Computed values

According to DFT-PBEsol, CuZrSn (P63mc) has an enthalpy of formation of -0.45 eV per atom.
According to DFT-HSE06, Ir4Sb3AsS4 (R3) has an enthalpy of formation of -0.69 eV per atom.